Crystal, Space group, Method, Result
Ge17Se2, "P21/m, monoclinic", r²SCAN+rVV10, cell volume V (38 atoms) 877.4 Å³
RhPtIn4, P4/mmm, r²SCAN, unit cell volume 128.8 Å³; number of atoms in the cell 6